Computed values

## AgInTeS (Cc), conduction-band electrons
HSE06 + SOC results
peak thermoelectric power factor per relaxation time at 300 K: 1.4 ×10¹⁰ W/(m K² s)
peak thermoelectric power factor per relaxation time at 600 K: 3.7 ×10¹⁰ W/(m K² s)
peak thermoelectric power factor per relaxation time at 900 K: 6.6 ×10¹⁰ W/(m K² s)

## bismuth scandium oxide (C2/c), conduction-band electrons
r2SCAN + SOC results
maximum S²σ/τ at 600 K for abs(S) ≥ 100 μV/K: 9.4 ×10¹⁰ W/(m K² s)

## barium dihydride (P63/mmc), conduction-band electrons
HSE06 + SOC results
peak thermoelectric power factor per relaxation time at 300 K: 11 ×10¹⁰ W/(m K² s)
peak thermoelectric power factor per relaxation time at 600 K: 31 ×10¹⁰ W/(m K² s)
peak thermoelectric power factor per relaxation time at 900 K: 55 ×10¹⁰ W/(m K² s)

## LaScGeO5 (C2/c), electrons
r2SCAN + SOC results
peak thermoelectric power factor per relaxation time at 300 K: 3.0 ×10¹⁰ W/(m K² s)
peak thermoelectric power factor per relaxation time at 600 K: 7.5 ×10¹⁰ W/(m K² s)
peak thermoelectric power factor per relaxation time at 900 K: 12 ×10¹⁰ W/(m K² s)

## Ag2AlBO4 (I-4), p-type conduction
r2SCAN + SOC results
remark: The undoped crystal's own electrons and holes change the coefficient by 10 μV/K or more up to 10¹⁸ per cm³ at 900 K, and the second set's often at heavier doping and lower temperature too. Those values hang on the gap, and on giving electrons and holes the same relaxation time. r2SCAN usually makes a gap too narrow. HSE06 gives these bands a gap of 2.44 eV; The holes are so heavy that they may hop rather than move in bands, which the calculation assumes
peak thermoelectric power factor per relaxation time at 300 K: 24 ×10¹⁰ W/(m K² s)
peak thermoelectric power factor per relaxation time at 600 K: 24 ×10¹⁰ W/(m K² s)
peak thermoelectric power factor per relaxation time at 900 K: 23 ×10¹⁰ W/(m K² s)

## Al2SnS4 (Cccm), holes
HSE06 + SOC results
maximum S²σ/τ at 300 K for abs(S) ≥ 100 μV/K: 3.5 ×10¹⁰ W/(m K² s)

## potassium holmium sulfide (KHoS2) (R-3m), conduction-band electrons
hybrid DFT (HSE06) results
peak thermoelectric power factor per relaxation time at 300 K: 12 ×10¹⁰ W/(m K² s)
peak thermoelectric power factor per relaxation time at 600 K: 34 ×10¹⁰ W/(m K² s)
peak thermoelectric power factor per relaxation time at 900 K: 62 ×10¹⁰ W/(m K² s)

## silver orthothioantimonite (P21/c), conduction-band electrons
HSE06 + SOC results
peak thermoelectric power factor per relaxation time at 300 K: 16 ×10¹⁰ W/(m K² s)
peak thermoelectric power factor per relaxation time at 600 K: 36 ×10¹⁰ W/(m K² s)
peak thermoelectric power factor per relaxation time at 900 K: 45 ×10¹⁰ W/(m K² s)

## cesium hexafluoroaurate(V) (R-3), conduction-band electrons
r2SCAN + SOC results
remark: The electrons are so heavy that they may hop rather than move in bands, which the calculation assumes
peak thermoelectric power factor per relaxation time at 300 K: 11 ×10¹⁰ W/(m K² s)
peak thermoelectric power factor per relaxation time at 600 K: 7.7 ×10¹⁰ W/(m K² s)
peak thermoelectric power factor per relaxation time at 900 K: 5.5 ×10¹⁰ W/(m K² s)

## sodium copper zirconium sulfide (NaCuZrS3) (Cmcm), conduction-band electrons
r2SCAN + SOC results
remark: The undoped crystal's own electrons and holes change the coefficient by 10 μV/K or more up to 10¹⁸ per cm³ at 600 K and up to 10¹⁹ at 900 K, and the second set's often at heavier doping and lower temperature too. Those values hang on the gap, and on giving electrons and holes the same relaxation time. r2SCAN usually makes a gap too narrow. HSE06 gives these bands a gap of 1.40 eV
peak thermoelectric power factor per relaxation time at 300 K: 22 ×10¹⁰ W/(m K² s)
peak thermoelectric power factor per relaxation time at 600 K: 42 ×10¹⁰ W/(m K² s)
peak thermoelectric power factor per relaxation time at 900 K: 54 ×10¹⁰ W/(m K² s)

## magnesium hafnium zirconium nitride (Mg3Hf2ZrN6) (C2/m), conduction-band electrons
r2SCAN + SOC results
peak thermoelectric power factor per relaxation time at 300 K: 11 ×10¹⁰ W/(m K² s)
peak thermoelectric power factor per relaxation time at 600 K: 30 ×10¹⁰ W/(m K² s)
peak thermoelectric power factor per relaxation time at 900 K: 54 ×10¹⁰ W/(m K² s)

## lanthanum bismuth oxide (LaBiO3) (R3c), conduction-band electrons
HSE06 + SOC results
peak thermoelectric power factor per relaxation time at 300 K: 19 ×10¹⁰ W/(m K² s)
peak thermoelectric power factor per relaxation time at 600 K: 34 ×10¹⁰ W/(m K² s)
peak thermoelectric power factor per relaxation time at 900 K: 41 ×10¹⁰ W/(m K² s)